Computed values

crystal; space group; theory; remark; result
Al5 Co4 Mo1; P4/mmm, #123; r2SCAN; -; cell volume V (Z = 1) 120.1 Å³
Fe8 Ni3 Pt2 Rh3; Amm2, #38; MACE-MPA-0 (machine-learned potential); -; cell volume V (32 atoms) 415.7 Å³
Zr2CrMnFe2; Cmcm; r2SCAN; doubtful; "cell volume V 371.5 Å³; number of formula units Z 4"
Nb1 O10 V3; P1, #1; PBEsol; -; "cell volume V 149.6 Å³; number of atoms in the cell 14; volume per atom 10.68 Å³"